DFT results

r2SCAN predicts that SrAcTl2 in Amm2 has a unit-cell volume (8 atoms) of 290.7 Å³.